First-principles data

| crystal | space group | theory | result |
|---|---|---|---|
| SrCa2Pd2Pt7 | R-3m | r2SCAN | volume 18.6 Å3/atom |
| Zr2MoRh | Fm-3m | r2SCAN | shear modulus 71.8 GPa; modulus of elasticity in tension 188 GPa; lateral contraction ratio ν 0.31; crystal density 8.86 g/cm3; bulk modulus under hydrostatic loading 168 GPa; universal anisotropy index (5G_V/G_R + K_V/K_R − 6) 0.69 |